When Sn₄Se₃Te (space group Cmmm) is calculated with r2SCAN+SOC, the unit cell volume is 454.1 Å³ and the number of atoms in the cell is 16.
We ran r2SCAN on zinc-blende GaP (space group F-43m) and found that its unit cell volume (Z = 4) is 162.0 Å³ and its volume per atom is 20.25 Å³.
When CdSnTe₂ (space group P4/mmm) is calculated with HSE06, the unit cell volume is 119.1 Å³, the number of atoms in the cell is 4 and the volume per atom is 29.77 Å³.
We ran r2SCAN on SrCdBi₂ (space group I4/mmm) and found that its conventional cell volume (16 atoms) is 508.6 Å³.
When LiHg₂InS₄ (space group I4̄) is calculated with MACE-MPA-0 (machine-learned potential), the cell volume V is 401.7 Å³ and the number of formula units Z is 2.
We ran r2SCAN on Ti₂VMo₂ (space group R3̄m) and found that its volume of the conventional unit cell (hexagonal axes, Z = 3) is 230.9 Å³ and its volume per atom is 15.39 Å³.
When SrO₂ (space group Pa3̄) is calculated with vdW-DF-C09, the unit-cell volume is 187.9 Å³ and the number of atoms in the cell is 12.
We ran r2SCAN on TiV2W2 (space group P21/m) and found that its volume of the unit cell is 149.6 Å³ and its number of formula units Z is 2.
When Ra3SrO4 (space group Cmmm) is calculated with r2SCAN, the unit-cell volume is 350.6 Å³ and the number of formula units Z is 2.
We ran PBEsol on Ti₂TaAu (space group Ama2) and found that its unit cell volume is 262.8 Å³ and its number of formula units Z is 4.
When Ni₂CuB (space group C2/m) is calculated with r2SCAN, the unit cell volume is 152.0 Å³ and the number of atoms in the cell is 16.
When Re₂S₃Se (space group P3m1) is calculated with r2SCAN+rVV10, the unit-cell volume is 110.8 Å³ and the number of atoms in the cell is 6.